Compound, Symmetry, Functional, Volume of the conventional unit cell (Z = 1) [Å³], Volume per atom [Å³]
K2CdHfSe4, "P2/m, monoclinic", r2SCAN+rVV10, 212.1, 26.51